DFT results

## Ir$_{2}$CoAl$_{4}$ (0001) in No. 166, 13.3 Å film
SevenNet-l3i5 (machine-learned potential) results
surface energy γ: 1.14 J m⁻²

## perovskite EuPdH$_{3}$ (100), terminated by half a layer of PdH$_{2}$, with EuH beneath
DFT-r2SCAN results
surface energy γ: 1.03 J m⁻²